Computed values

We ran LDA on LiPbRhTi (space group F-43m, cubic) and found that its volume of the conventional unit cell (16 atoms) is 244.5 Å³ and its volume per atom is 15.28 Å³. We ran LDA on Pb4Se5Sn (space group R-3m, rhombohedral) and found that its volume of the conventional unit cell (hexagonal axes, Z = 3) is 802.5 Å³ and its volume per atom is 26.75 Å³.